{"formula": "Hg₄Mg₈Te₇SSe₄", "sg": "P3m1, trigonal", "xc": "GGA-PBEsol", "calculated density [g cm⁻³]": 5.060, "average nearest-neighbor distance ⟨d_NN⟩ [Å]": 2.648, "length of lattice vector a [Å]": 8.874, "c-axis lattice parameter [Å]": 10.77, "mean separation ⟨d⟩ between sulfur and its 4 closest neighbors [Å]": 2.495, "mean separation ⟨d⟩ between tellurium and its 4 closest neighbors [Å]": 2.772}
{"formula": "sodium nickel platinum oxide NaNiPt₂O₆", "sg": "C2/m, monoclinic", "xc": "r²SCAN", "calculated density [g cm⁻³]": 7.13, "energy relative to the most stable decomposition products [meV atom⁻¹]": 5, "E_coh per atom [eV/atom]": 4.38}